Simulation summary

Within SevenNet-0 (machine-learned potential), Ba2Rh2Si (space group R-3m) is found to have an atomic volume of 32 A^3/atom.
Be in an interstitial position (Be_i) in rock-salt magnesium oxide was studied in the study of a defect (r2SCAN, against HSE06's band edges), where its defect formation energy at mid-gap under the most favorable growth conditions equals 2.15 eV and its interstitial E_f at E_F = E_g/2 (elemental chemical potential) equals 2.15 eV.